DFT results

Crystal & Space group & Method & Result \\
\hline
Cs3RbTe2 & P-4m2 & DFT-HSE06 & unit cell volume 348.5 Å³; number of formula units Z 1 \\
GeO$_4$Si & F$\bar{4}$3m, #216 & rigid-ion Morse (force field) & unit cell volume 452.7 Å³; number of formula units Z 4 \\
CdF$_6$Pt & R$\bar{3}$, #148 & PET-OMAD-S (machine-learned potential) & unit cell volume (hexagonal axes, Z = 3) 335.3 Å³ \\
TaW$_5$ & P4/mmm, #123 & DFT-PBEsol & unit cell volume (Z = 1) 95.81 Å³ \\